Crystal & Symmetry & Theory & B_0 [GPa] & measured \\
\hline
Dy₂B₄C & Immm & r2SCAN meta-GGA & 169 & - \\
Sc₆SiTe₂ & Pnma & r2SCAN meta-GGA & 75 & - \\
Y6Ni2Rh & Immm & r2SCAN meta-GGA & 65 & - \\
BeCaO2 & I-42d & HSE06 hybrid DFT & 136 & - \\
Na₂Mn₃O₇ & P-1 & r2SCAN meta-GGA & 84 & - \\
orthorhombic CoP & - & HSE06 hybrid DFT & 203 & - \\
La₂Pd₄CuGe₃ & P-4m2 & r2SCAN meta-GGA & 118 & - \\
Ni(N2H5)2(SO4)2 & P-1 & r²SCAN+U+rVV10 & 52 & - \\
MgAl2O4 spinel & Fd-3m & r2SCAN meta-GGA & 201 & bulk modulus 194 GPa (spinel, K' fixed at 4, high-pressure X-ray diffraction) \\
BiRhS & P213 & r²SCAN+rVV10 & 125 & - \\
WTe₃O₁₂ & R-3c & r²SCAN+rVV10 & 106 & - \\
WPd4 & I4/m & DFT (PBEsol) & 245 & - \\
Sr₇In₃O₂ & Cmmm & r2SCAN meta-GGA & 40 & - \\
NbCrSi & P-62m & r2SCAN meta-GGA & 174 & - \\
TbCrSe₃ & Pnma & r²SCAN+rVV10 & 85 & - \\
MgCdZn₂S₄ & I-42m & r2SCAN meta-GGA & 68 & - \\